First-principles data

orthorhombic Y$_{3}$AsSe$_{2}$ [Immm, no. 71] by r2SCAN -> daylight through a 10 nm film 83 %, width of hyperbolic range 0.00 eV, mean interband ε2 from 800 to 2500 nm 5.2
monoclinic Sr-Mg-Au compound Sr$_{2}$MgAu$_{2}$ [C2/m, no. 12] by r2SCAN -> daylight through a 10 nm film 42 %, width of hyperbolic range 0.00 eV, mean interband ε2 from 800 to 2500 nm 36